{"formula": "CaPa(PO₄)₂", "sg": "P1̄", "xc": "r2SCAN shifted to the HSE06 gap", "refractive index in the long-wavelength limit": 1.76, "electronic dielectric constant": 3.11, "n at 589 nm": 1.78, "birefringence Δn at long wavelengths": 0.032, "Δn at 589 nm": 0.032, "Abbe no.": 53}
{"formula": "K₂NaIn₃Cl₆", "sg": "C2/m", "xc": "r2SCAN+rVV10", "m_h* (13° from c) [m₀]": 2.4, "m*_h,b [m₀]": 3.4, "m_h at 13° to the (100) plane normal [m₀]": 8.4}
{"formula": "YHfRhIr", "sg": "F4̄3m", "xc": "r2SCAN", "wavelength of the reflectance dip [nm]": 430, "reflectance at the dip minimum [%]": 31}
{"formula": "Ba₂MgHgAs₄", "sg": "I4̄m2", "xc": "PET-MAD-S 1.6 (machine-learned potential)", "remark": "without LO-TO splitting", "top zone-centre optical mode [cm⁻¹]": 263}
{"formula": "Sc₃RhGa₁₂", "sg": "P4/mmm", "xc": "r2SCAN", "n(Sc 3d) per atom summed over filled states": 2.1, "E_F-referenced center of mass of the occupied Sc 3d partial DOS [eV]": -2.35, "n(Rh 4d) per atom summed over filled states": 8.4, "E_F-referenced center of mass of the occupied Rh 4d partial DOS [eV]": -2.84, "n(Ga 4s) per atom summed over filled states": 1.1, "E_F-referenced center of mass of the occupied Ga 4s partial DOS [eV]": -6.59}
{"formula": "Sr3MnTi2O9", "sg": "P-3m1", "xc": "r2SCAN+U and HSE06", "frequency of the strongest IR mode [cm⁻¹]": 214, "intensity of the strongest IR band [km/mol]": 10201, "total infrared intensity [km/mol]": 29401, "highest polar LO phonon frequency [cm⁻¹]": 836}
{"formula": "WFe2", "sg": "P63/mmc", "case": "(20-23) surface", "xc": "r2SCAN", "surface energy γ [J/m^2]": 3.04}
{"formula": "ErTmGeI2", "sg": "R3m", "xc": "r2SCAN+rVV10", "first-neighbor distance r(Tm–Ge) [Å]": 2.83, "first-neighbor distance r(Er–Ge) [Å]": 2.84, "first-neighbor distance r(Tm–I) [Å]": 3.11, "first-neighbor distance r(Er–I) [Å]": 3.12}